Calculated properties

Mn8Ru (space group I4/mmm) by r²SCAN => mean Bader atomic volume of manganese 13.3 Å3, mean Bader atomic volume of ruthenium 18.5 Å3
C<sub>8</sub>H<sub>10</sub>Br<sub>2</sub>N<sub>6</sub>Zn (space group P-1, no. 2) by r²SCAN+rVV10 => E<sub>f</sub> -0.2 eV per atom
chalcopyrite MgGeP<sub>2</sub>, (100) in-plane biaxial strain of -2% by HSE06 => calculated band gap 2.0 eV [expt.: unstrained MgGeP2 (sphalerite, F-43m): band gap 2.0 eV]
(110) PtMgAs surface (space group F-43m, no. 216), 12.8-Å-thick slab by vdW-DF-cx => vacuum work function 4.3 eV
TcLi<sub>2</sub>O<sub>3</sub> (space group C2/c, no. 15) by r²SCAN => magnetic moment per atom 0.0 μB per atom
Ta4WV (space group P4/mmm) by HSEsol => volume per atom 17 A^3/atom
Nb<sub>3</sub>TiYCa<sub>3</sub>O<sub>12</sub> (space group Pc, no. 7) by r²SCAN => volume per atom 12 A^3/atom
Al<sub>5</sub>C<sub>3</sub>N (space group P6<sub>3</sub>mc, no. 186), boron substituting for carbon, 2a (0, 0, 0.35) by HSE06 => ε(0/−1) − E<sub>v</sub> 0.16 eV, E<sub>c</sub> − ε(0/−1) 1.47 eV
MnRb<sub>2</sub>SbF<sub>6</sub> (space group I4/mmm, no. 139) by HSE06 => maximum absolute local magnetic moment on Mn (atomic-sphere integration) 4.16 μB, maximum absolute local magnetic moment on Sb (atomic-sphere integration) 0.17 μB
InAu<sub>2</sub>Ti<sub>3</sub> (space group P4/mmm, no. 123), 8 GPa by r²SCAN-L (remark: doubtful) => maximum local spin moment 0.655 μB
NaUF5 (space group P21/c) by r²SCAN+U => mean Bader atomic volume of sodium 8.7 Å3, mean Bader atomic volume of uranium 18.0 Å3, mean Bader atomic volume of fluorine 18.7 Å3
PdSe (space group P42/mbc) by r²SCAN => mean Bader atomic volume of palladium 19.1 Å3, mean Bader atomic volume of selenium 21.0 Å3
PtRh<sub>2</sub>Zr (space group P4/mmm, no. 123) by r²SCAN => incompressibility 237 GPa
ordered CrGe<sub>2</sub>Se<sub>0.5</sub>Te<sub>2.5</sub> (space group C2/m, no. 12) by SevenNet-0 (machine-learned potential) => E<sub>f</sub> -0.1 eV per atom
olivine-type lithium cobalt arsenate by r²SCAN+U and HSE06 => highest polar longitudinal optical phonon frequency 907 cm^-1
2H-WSe<sub>2</sub>, molybdenum substituting for tungsten adjacent to oxygen substituting for selenium by HSE06 => pair binding energy for Fermi level at the valence band maximum (energy cost of separating the pair) -0.07 eV, pair binding energy for Fermi level in the middle of the gap (energy cost of separating the pair) -0.07 eV, pair binding energy for Fermi level at the conduction band minimum (energy cost of separating the pair) -0.07 eV, pair binding energy for neutral pair from neutral constituents (energy cost of separating the pair) -0.07 eV